formula	space group	functional	remark	result
Si6GeC3Sn2	P1	PET-OMat-S (machine-learned potential)	-	unit cell volume (12 atoms) 212.8 Å³; volume per atom 17.73 Å³
ordered Ba0.25Ca0.75Se	Pm-3m	OFR2	-	volume of the unit cell 225.9 Å³; number of atoms in the cell 8
simple cubic Sn	-	PET-OMAD-S (machine-learned potential)	-	volume of the conventional unit cell 27.82 Å³; number of atoms in the cell 1
Ag2S	Pn-3m	r2SCAN	doubtful	unit cell volume 156.2 Å³; number of atoms in the cell 6
AlNb3O6	R3m	r2SCAN	-	unit cell volume (hexagonal axes, 150 atoms) 1803 Å³; volume per atom 12.02 Å³
HfSi3O8	C2/m	PBEsol	-	volume of the conventional unit cell 213.6 Å³; number of atoms in the cell 24
AgCu5	P4/mmm	r²SCAN+SOC	-	unit cell volume 74.69 Å³; number of formula units Z 1
Ga3AsSb2	I-4m2	PBEsol	-	cell volume V 318.2 Å³; number of atoms in the cell 12
BiOsO4	P2/c	r2SCAN	-	conventional cell volume (Z = 2) 156.5 Å³
SbGaO3	Cm	LDA	-	unit cell volume (10 atoms) 123.7 Å³
GaAl3As4	R3m	MACE-MPA-0 (machine-learned potential)	-	volume of the conventional unit cell (hexagonal axes) 562.7 Å³; number of formula units Z 3
Pd2BiAs	P-6m2	LAK	doubtful: it relaxed to a cell whose proportions differ from the given one's by over 8%	volume of the conventional unit cell 87.37 Å³; number of formula units Z 1
BiSbOSe2	Cmc21	r2SCAN	-	unit cell volume (20 atoms) 484.6 Å³; volume per atom 24.23 Å³
Zn2InN	P63/mmc	LDA	-	cell volume (Z = 2) 116.3 Å³
PmCoH6	R-3m	r2SCAN	-	cell volume V (hexagonal axes) 188.4 Å³; number of atoms in the cell 24
ScLaAgCu	F-43m	PBEsol	-	unit cell volume (16 atoms) 348.2 Å³
SrFe2O6	P-31m	r2SCAN	not the ground state	volume of the unit cell (9 atoms) 111.7 Å³
Ru2MnSn	P4/mmm	r2SCAN	-	volume of the conventional unit cell 59.96 Å³; number of formula units Z 1; volume per atom 14.99 Å³
RbMnSnBr5	C2/c	r²SCAN+U+rVV10	-	unit cell volume 1153 Å³; number of atoms in the cell 32
TiIrO4	Cmmm	PET-OMAD-S (machine-learned potential)	-	volume of the conventional unit cell (Z = 2) 126.4 Å³
Ta2Mo3	R-3m	r2SCAN	-	volume of the conventional unit cell (hexagonal axes, Z = 3) 247.2 Å³; volume per atom 16.48 Å³
CsCl-type FeAl	-	PBEsol	-	unit cell volume (2 atoms) 23.04 Å³
BaAgAl2	R-3m	PET-OMat-S (machine-learned potential)	-	conventional cell volume (hexagonal axes) 327.7 Å³; number of formula units Z 3
HgCd2ZnSb4	I212121	HSE06	-	volume of the conventional unit cell 1296 Å³; number of formula units Z 4; volume per atom 40.49 Å³